DFT results

formula & space group & method & interband ε2 (0.5 eV) & interband ε2 (0.75 eV) & interband ε2 (1 eV) & interband ε2 (1.25 eV) & interband ε2 (1.5 eV) & interband ε2 (2 eV) \\
\hline
Au2In2Sn & Cmcm & r2SCAN meta-GGA & 75 & 60 & 42 & 31 & 26 & 27 \\